Simulation summary

Au5Sn | r²SCAN | volume change on formation from the elements: -4.27 % | formation enthalpy: -16.14 kJ/mol | signed distance to the convex hull of competing phases (negative if stable): 21.0 kJ/mol | E: 48.6 GPa | inverse volume compressibility: 130 GPa | G: 17 GPa